Computed values

Formula	Symmetry	Theory	Remark	Magnetic moment [μB/formula unit]
VCr2B2	Pmma	r2SCAN meta-GGA	-	0.00
ZrAu2	I4/mmm	RPBE	in its own antiferromagnetic order	0.00
InSb2Se3	P-3m1	r2SCAN+rVV10	-	0.00
WNi2Rh6	C2/m	r2SCAN meta-GGA	-	1.37
BaCuCl4	Cmc2_1	r2SCAN+rVV10	-	0.00
CrFe3	Immm	r2SCAN meta-GGA	-	5.45
La2O3	R-3c	r2SCAN meta-GGA	-	0.00
Fe3Si	Fm-3m	GGA-PBEsol	-	4.73